Computed values

At the PBEsol+DMFT level, B2 GaCo shows an electronic heat capacity coefficient γ of 3.744 mJ/(mol K²). According to PBEsol+DMFT, Ir2Co3Rh [Pmm2] has an electronic heat capacity coefficient γ of 41.604 mJ/(mol K²). At the PBEsol+DMFT level, VHfSb [I4/mmm, No. 139] (+1% biaxial strain in the (110) plane, other dimensions held) (remark: doubtful: differences from other cells or methods may come from unequal k-meshes, smearings or other settings) shows an electronic heat capacity coefficient γ of 4.230 mJ/(mol K²). According to PBEsol+DMFT, HfNb3P4 [Pm-3m] has an electronic heat capacity coefficient γ of 13.184 mJ/(mol K²). At the PBEsol+DMFT level, GaAlCo2Ir2Ca4 [C2, No. 5] shows an electronic heat capacity coefficient γ of 48.01 mJ/(mol K²). According to PBEsol+DMFT, MoTaN [P4/nmm, No. 129] has an electronic heat capacity coefficient γ of 1.785 mJ/(mol K²). At the PBEsol+DMFT level, Mo3B4 [Immm] (on the lattice of Ta3B4) shows an electronic heat capacity coefficient γ of 10.185 mJ/(mol K²). At the PBEsol+DMFT level, the (100) surface plane of ThCr2Si2-type Fe2ErGe2 [I4/mmm, No. 139] (5.9 Å film) shows an electronic heat capacity coefficient γ of 57.90 mJ/(mol K²). According to PBEsol+DMFT, the (10-10) surface plane of Ru2Cr [P63/mmc, No. 194] (3.6 Å film) has an electronic heat capacity coefficient γ of 18.051 mJ/(mol K²). According to PBEsol+DMFT, Mo2LaSi2C [P4/mmm, No. 123] (+1.6% uniaxial strain along [110]) has an electronic heat capacity coefficient γ of 7.716 mJ/(mol K²). At the PBEsol+DMFT level, PtPd2V [P4/mmm, No. 123] (-1.6% biaxial strain in the (100) plane) shows an electronic heat capacity coefficient γ of 50.08 mJ/(mol K²). According to PBEsol+DMFT, AlNi2Pd [P4/mmm, No. 123] has an electronic heat capacity coefficient γ of 22.040 mJ/(mol K²). According to PBEsol+DMFT, Pd5ScGe2 [Immm, No. 71] has an electronic heat capacity coefficient γ of 7.904 mJ/(mol K²). According to PBEsol+DMFT, InAuCo [Imma, No. 74] has an electronic heat capacity coefficient γ of 21.711 mJ/(mol K²). According to PBEsol+DMFT, TiP4 [Cmmm, No. 65] has an electronic heat capacity coefficient γ of 5.520 mJ/(mol K²). At the PBEsol+DMFT level, 2H-NbSe2 (+1% uniaxial strain along [11-20]) shows an electronic heat capacity coefficient γ of 8.562 mJ/(mol K²). When unstrained NbSe2 (P63/mmc) is measured, the Sommerfeld coefficient is 20.49 mJ/(mol K²). According to PBEsol+DMFT, NiCo5Ti6 [Immm, No. 71] has an electronic heat capacity coefficient γ of 58.54 mJ/(mol K²). According to PBEsol+DMFT, Nb3TaHf4N4 [I4mm, No. 107] has an electronic heat capacity coefficient γ of 15.07 mJ/(mol K²). According to PBEsol+DMFT, Ta2TiGe3C6 [P3m1] (on the lattice of Ta2TiSi3C6) has an electronic heat capacity coefficient γ of 12.54 mJ/(mol K²). According to PBEsol+DMFT, cubic V3Si (-0.8% uniaxial strain along [111]) has an electronic heat capacity coefficient γ of 24.284 mJ/(mol K²). Experiment gives unstrained V3Si (A15, Pm-3n) a Sommerfeld coefficient of 52.8 mJ/(mol K²). At the PBEsol+DMFT level, WNi [Cmcm] shows an electronic heat capacity coefficient γ of 3.826 mJ/(mol K²). According to PBEsol+DMFT, MgCoNi2C [P4/mmm] has an electronic heat capacity coefficient γ of 11.285 mJ/(mol K²). At the PBEsol+DMFT level, VHf2CN2 [Cm, No. 8] shows an electronic heat capacity coefficient γ of 14.556 mJ/(mol K²). According to PBEsol+DMFT, CoCsS2 [Immm, No. 71] (-1.2% uniaxial strain along [001]) has an electronic heat capacity coefficient γ of 22.052 mJ/(mol K²).